crystal, space group, case, method, result
ZnMn2F6, P42/mnm, "(001) surface, ending in MnF2 over MnF2, from the bulk band edges", hybrid DFT (HSE06), surface electron affinity 1.85 eV
Sc₄AsTe₃, "Cmmm, no. 65", -, DFT (r2SCAN), "ħω_p (intraband, unscreened) 2.95 eV; minimum unscreened plasma energy over polarizations 2.51 eV; lowest volume plasmon energy Ep 17.07 eV; solar energy absorption of an opaque layer 60 %; visible transmittance T_vis at a film thickness of 10 nm 54 %; width of the energy range where the principal components of Re ε differ in sign 0.00 eV"
hexagonal Lu(101̄1) covered by monoclinic CuAl(112̄), -, -, r2SCAN+rVV10, separation work 2.98 J/m²; closest atomic contact across the interface 2.68 angstrom; contact potential difference (CPD) 0.977 eV
TaTiO₃N, "P2₁2₁2₁, no. 19", -, r2SCANh, net magnetization 0.00 μB per atom